First-principles data

LDA run on SrCuIn2Ge (I4mm) finished: cell volume (10 atoms) = 215.8 Å³
PBE run on Ta3B8 (No. 191) finished: unit-cell volume = 106.4 Å³, number of atoms in the cell = 11, volume per atom = 9.670 Å³